DFT results

Task: estimate the r2SCAN result for SnCo₂Sc (No. 123).
Answer: unit cell volume 299.4 Å³, number of atoms in the cell 20 and volume per atom 14.97 Å³

Q: What does PBEsol give for Li₂Na₂AgRb₃Te₄ (No. 42)?
A: The conventional cell volume (48 atoms) is 1548 Å³ and the volume per atom is 32.24 Å³.

Task: estimate the PET-OMat-S (machine-learned potential) result for RuIr3 (R-3m).
Answer: volume of the conventional unit cell (hexagonal axes, 12 atoms) 171.9 Å³ and volume per atom 14.32 Å³

Q: What does r²SCAN+rVV10 give for Bi₆Pb₃Sr₃Te₁₆ (No. 166)?
A: The conventional cell volume (hexagonal axes, Z = 3) is 2958 Å³.

Task: estimate the r²SCAN+U result for TiMn₂O₄ (No. 74).
Answer: conventional cell volume (Z = 4) 326.8 Å³

Task: estimate the rigid-ion Morse (force field) result for GeSiO₄ (No. 9) (remark: doubtful: it relaxed to a cell whose proportions differ from the given one's by over 8%).
Answer: volume of the unit cell (48 atoms) 989.3 Å³

Task: estimate the PBEsol result for ZnNa₂Se₂ (No. 72).
Answer: unit cell volume 466.4 Å³ and number of atoms in the cell 20

Task: estimate the r²SCAN+rVV10 result for KAs2 (C2/m).
Answer: unit cell volume (Z = 4) 342.6 Å³

Task: estimate the SevenNet-l3i5 (machine-learned potential) result for NiPt2Cu3 (Pmmm).
Answer: cell volume 77.83 Å³ and number of formula units Z 1

Q: What does GFN1-xTB (tight binding) give for CSi7 (R3) (remark: doubtful: the cells may differ in a second way, such as a distortion that only some of them made, so their differences needn't come from the stated change)?
A: The unit cell volume (hexagonal axes) is 415.0 Å³ and the number of atoms in the cell is 24.

Task: estimate the r²SCAN+rVV10 result for TaOBr₃ (No. 136).
Answer: cell volume V (20 atoms) 515.6 Å³ and volume per atom 25.78 Å³

Task: estimate the r²SCAN+rVV10 result for CsGeI₃ (No. 160).
Answer: volume of the conventional unit cell (hexagonal axes, Z = 3) 633.4 Å³